First-principles data

crystal & space group & functional & result \\
\hline
RuCu4Ni4 & I4/mmm & r²SCAN & cell volume 204.9 Å³; number of formula units Z 2 \\
SrPbSn$_{2}$O$_{6}$ & Pmm2, orthorhombic & MACE-MPA-0 (machine-learned potential) & cell volume 141.1 Å³; number of formula units Z 1 \\
SnZrO$_{3}$ & Pm-3m, cubic & SevenNet-0 (machine-learned potential) & cell volume 73.83 Å³; number of formula units Z 1; volume per atom 14.77 Å³ \\
TaCo6Ge6 & P6/mmm & PBEsol & cell volume (Z = 1) 162.6 Å³ \\
TaNbC$_{2}$ & P-6m2, hexagonal & MACE-MPA-0 (machine-learned potential) & cell volume 46.88 Å³; number of atoms in the cell 4 \\
CaCuAs$_{2}$O$_{7}$ & P2$_{1}$/c, monoclinic & r²SCAN & cell volume 564.1 Å³; number of atoms in the cell 44 \\
LiIn3 & Pm-3m & PET-OMat-S (machine-learned potential) & cell volume (4 atoms) 95.88 Å³ \\
Zr6RuIn2 & P-62m & r2SCAN+SOC & cell volume (Z = 1) 197.5 Å³; volume per atom 21.94 Å³ \\
CsBiF6 & R-3 & PBE0 & cell volume (hexagonal axes, 24 atoms) 494.2 Å³ \\
SrAg$_{2}$SnGe & Imm2, orthorhombic & HISS & cell volume (Z = 2) 233.7 Å³; volume per atom 23.37 Å³ \\
TiSnO$_{4}$ & I4$_{1}$/amd, tetragonal & r²SCAN & cell volume 294.2 Å³; number of formula units Z 4 \\
Li$_{2}$Sn$_{3}$O$_{7}$ & C2/m, monoclinic & r2SCAN+rVV10 & cell volume (24 atoms) 283.0 Å³ \\
Mg$_{2}$Hg$_{2}$SSe$_{3}$ & R3m, rhombohedral & r²SCAN & cell volume (hexagonal axes, 24 atoms) 647.2 Å³ \\
TiFeI$_{6}$ & R3, rhombohedral & rVV10 & cell volume (hexagonal axes, Z = 3) 834.0 Å³ \\
VGa$_{3}$ & I4/mmm, tetragonal & r2SCAN+rVV10 & cell volume (8 atoms) 113.9 Å³ \\
CsNaAuBi & Ama2, orthorhombic & PBEsol & cell volume 592.9 Å³; number of formula units Z 4 \\
BaLaAuTe$_{3}$ & Pnma, orthorhombic & r2SCAN+rVV10 & cell volume 787.4 Å³; number of atoms in the cell 24 \\
Zn$_{4}$CdS$_{5}$ & I-4m2, tetragonal & PET-OMAD-S (machine-learned potential) & cell volume 404.7 Å³; number of formula units Z 2 \\
Gd$_{3}$Fe$_{5}$O$_{12}$ garnet & - & PET-OMat-S (machine-learned potential) & cell volume 2013 Å³; number of atoms in the cell 160 \\
CaHOF & R3m, rhombohedral & WC & cell volume (hexagonal axes) 160.7 Å³; number of atoms in the cell 12 \\
BiCoTeO$_{6}$ & P-31c, trigonal & r²SCAN & cell volume 222.8 Å³; number of atoms in the cell 18 \\
Y$_{2}$Ir$_{3}$Cu & P6$_{3}$/mmc, hexagonal & r²SCAN & cell volume (12 atoms) 209.5 Å³; volume per atom 17.46 Å³ \\
Al$_{3}$In$_{2}$P$_{4}$Sb & P1, triclinic & r²SCAN & cell volume 240.4 Å³; number of formula units Z 1; volume per atom 24.04 Å³ \\
PbTiO3 & R3m & HSE12s & cell volume (hexagonal axes, 15 atoms) 183.6 Å³; volume per atom 12.24 Å³ \\